Computed values

Formula & Symmetry & Method & Density of states at the Fermi level with spin-orbit coupling [per eV per atom] \\
\hline
monoclinic AsS$_2$Sn$_6$Te$_3$ & C2/m, No. 12 & r2SCAN+rVV10 & 0.30 \\